DFT results

Within OFR2, SnZn7 (#225) is found to have a volume of the conventional unit cell of 507.0 Å³ and a number of formula units Z of 4. Within PET-OMAD-S (machine-learned potential), ilmenite-type SnMgO3 (#148) is found to have a volume of the conventional unit cell (hexagonal axes) of 340.3 Å³ and a number of formula units Z of 6. LiRbO (#62) was studied in DFT (PBEsol), where its volume of the conventional unit cell (Z = 4) equals 200.1 Å³. Cd3MnTe4 (Pmm2) was studied in r²SCAN+rVV10, where its volume of the conventional unit cell equals 269.0 Å³ and its number of formula units Z equals 1.